Computed values

When AmFrLiO3 [Cmcm] is calculated with r2SCAN, the net magnetic moment is 0.83 μB per atom.

We ran r2SCAN on CaGe2Ir2 [P4/nmm] and found that its unscreened plasma energy of free electrons is 4.04 eV, its least unscreened plasma energy over polarisations is 2.19 eV, its lowest plasmon is 18.52 eV, its plasmonic quality −ε1/ε2 at 633 nm is 0.35, its sunlight absorbed by an opaque piece is 41 % and its daylight through a 10 nm film is 31 %.

When Ga4MgSc [Immm] is calculated with r2SCAN, the colour CIELAB (L*) is 84, the colour CIELAB (a*) is 0.00, the colour CIELAB (b*) is 0.00 and the colour CIELAB (C*) is 0.00.

We ran r2SCAN on AlAu2Pd5 [I4/mmm] and found that its reflectance (450 nm) is 58 %, its reflectance (550 nm) is 64 %, its reflectance (633 nm) is 66 % and its reflectance (650 nm) is 66 %.

When AgBa8IrPt2 [P2/m] is calculated with r2SCAN, the elastic constant (C44) is 10.3 GPa, the elastic constant (C55) is 14.7 GPa, the elastic constant (C66) is 9.5 GPa, the elastic constant (C15) is 0.6 GPa, the elastic constant (C25) is 0.9 GPa and the elastic constant (C35) is 0.7 GPa.

When CaMg3O4 [Cmmm] is calculated with r2SCAN, the nearest neighbours (Mg–O) is 2.11 Å and the nearest neighbours (Ca–O) is 2.26 Å.

We ran r2SCAN on Al2CaS2Se2 [Fddd] and found that its shear modulus is 23 GPa and its Young's modulus is 58 GPa.

When M'-O4TaY [P2/c] is calculated with r2SCAN, the mean linear thermal expansion (1000 K) is 9.9 ppm/K.

When Ag2Y [I4/mmm] is calculated with r2SCAN, the highest mode slope is 3.6 cm-1/GPa, the highest mode Gruneisen parameter is 1.75, the least Gruneisen parameter of modes from 50 cm-1 is 1.6 and the bulk modulus is 82 GPa.

When O12Pu3Rb4Sr [Im-3m] is calculated with r2SCAN+U, the formation energy is -2.61 eV per atom.

When CO7Sc2Si [P-1] is calculated with r2SCAN, the electrons per atom (filled shells, Sc 3d) is 1.1, the band centre from the valence band top (filled shells, Sc 3d) is -3.39 eV, the electrons per atom (filled shells, Si 3p) is 0.9, the band centre from the valence band top (filled shells, Si 3p) is -4.44 eV, the electrons per atom (filled shells, C 2p) is 1.4 and the band centre from the valence band top (filled shells, C 2p) is -6.30 eV.

We ran r2SCAN on C11b Ni2Ta and found that its states at the Fermi level is 0.39 per eV per atom.